DFT results

crystal, space group, functional, result
TaNi7, P-6m2, MACE-MPA-0 (machine-learned potential), cell volume (Z = 1) 93.47 Å³; volume per atom 11.68 Å³
orthorhombic Ge3 Na1 Si3, Cmc2₁, HSE06, volume of the conventional unit cell (28 atoms) 568.9 Å³
cubic Al7 Ni1, Fm3̄m, r²SCAN, cell volume V 474.9 Å³; number of formula units Z 4
B2 TiZn, Pm3̄m, SevenNet-l3i5 (machine-learned potential), unit cell volume (Z = 1) 31.18 Å³
YSbSe, P4/nmm, r²SCAN, conventional cell volume 152.7 Å³; number of formula units Z 2
tetragonal Hg7 Te10 Tl2, P4̄m2, PBE, unit cell volume 718.8 Å³; number of atoms in the cell 19; volume per atom 37.83 Å³
trigonal Bi2 Sb4 Te9, P3̄m1, rev-vdW-DF2, unit cell volume 501.6 Å³; number of formula units Z 1
CsRbH2I4, I422, vdW-DF3-opt2, unit-cell volume 615.4 Å³; number of formula units Z 2